formula, space group, system, theory, remark, result
BiAs3S6, P21/m, "Te substituting for S (site 1 of 6), 1 in 24", rev-vdW-DF2, doubtful: it includes the strain energy of another functional's geometry, substitution energy 0.48 eV
BaSrZr2O6, Cmmm, -, r2SCAN meta-GGA, -, elastic constant (C11) 289 GPa; elastic constant (C12) 60.7 GPa; elastic constant (C13) 99.2 GPa; elastic constant (C22) 289 GPa; elastic constant (C23) 98.0 GPa; elastic constant (C33) 330 GPa